According to r2SCAN+rVV10, K4Cu3Cl8 (I4/mmm, tetragonal) has a net magnetic moment of 0.00 μB per formula unit.
According to r2SCAN+D4, NbNBr2 (Cmcm, orthorhombic) has a magnetic moment of 0.00 μB per formula unit.
At the DFT (r2SCAN) level, ThCo2Ge2 (P4/nmm, tetragonal) shows a net moment per formula unit of 0.00 μB.
At the r2SCANh level, Ti7Ta4O24 (Pmmm, orthorhombic) shows a total magnetic moment of 0.00 μB per formula unit.
At the r2SCAN+rVV10 level, Li3Ti4Pt4In3Sn (R3m) shows a total magnetic moment per formula unit of 0.00 μB.
According to r2SCAN+rVV10, MgGeO2(OH)2 (Fdd2, orthorhombic) has a total spin moment of 0.00 μB/formula unit.
At the DFT (PBE) level, Cs4LiSiO4 (P-4, tetragonal) shows a total magnetic moment per formula unit of 0.00 μB.
According to DFT (r2SCAN), Sr5GaSi2 (I4/mcm) has a magnetic moment of 0.00 μB/formula unit.
According to DFT (r2SCAN), Mn2HfO4 (P4122, tetragonal) has a magnetic moment per formula unit of 0.00 μB.
At the r2SCANh level, Mg24PN15 (C2) shows a magnetic moment per formula unit of 0.00 μB.
According to DFT (PBEsol), LaBi3O4S2 (Amm2, orthorhombic) has a magnetic moment of 0.00 μB per formula unit.
At the rSCAN level, HfVSe4 (C2/m, monoclinic) shows a net magnetic moment of 1.13 μB/formula unit.